Simulation summary

barium titanium borate (BaTi(BO₃)₂) in R3̄c by r²SCAN+rVV10 -> volume of the unit cell (hexagonal axes) 711.6 Å³, number of formula units Z 6
Pb4Se3Te in R3m by HISS+SOC -> unit-cell volume (hexagonal axes) 959.6 Å³, number of atoms in the cell 24
ordered HgSe₀.₈Te₀.₂ in I4̄m2 by GGA-PBE -> unit cell volume (20 atoms) 637.3 Å³
half-Heusler TiPtSn in F4̄3m by PET-OMat-S+D3(BJ) (machine-learned potential) -> conventional cell volume (Z = 4) 234.1 Å³
cubic Pt₃Al by GGA-PBEsol -> unit-cell volume 58.13 Å³, number of formula units Z 1
SnPb5S4Se2 in Cmmm by MACE-MPA-0 (machine-learned potential) -> cell volume V 669.3 Å³, number of atoms in the cell 24
orthorhombic CsPbBr3 in Pnma by PBE+D3 -> conventional cell volume (Z = 4) 799.6 Å³
HfTiO4 in P-421m by rev-vdW-DF2 -> cell volume (12 atoms) 137.0 Å³, volume per atom 11.41 Å³
zirconium tin oxide (ZrSnO₄) in C2/c by r²SCAN -> volume of the unit cell 275.2 Å³, number of atoms in the cell 24
nickel indium germanide (Ni₃InGe₂) in P6/mmm by r²SCAN -> unit cell volume 88.26 Å³, number of formula units Z 1
La₄O₄SSe in P2/m by RPBE -> unit cell volume 209.9 Å³, number of formula units Z 1, volume per atom 20.99 Å³
TaFePtPd intermetallic in I4̄m2 by GGA-PBEsol -> unit cell volume (Z = 2) 114.7 Å³, volume per atom 14.34 Å³
GeSi₃ in P3m1 by Tersoff (force field) -> unit-cell volume 247.7 Å³, number of formula units Z 3
Co₂TaAl intermetallic in P4/mmm by mBEEF -> unit-cell volume (Z = 1) 49.21 Å³
lithium copper iron oxide (LiCu₄FeO₈) in P2/m by r²SCAN -> volume of the conventional unit cell (14 atoms) 162.1 Å³, volume per atom 11.58 Å³
lithium silver germanide (LiAg₂Ge) in Fm3̄m by PET-OMat-S (machine-learned potential) -> unit cell volume 266.7 Å³, number of formula units Z 4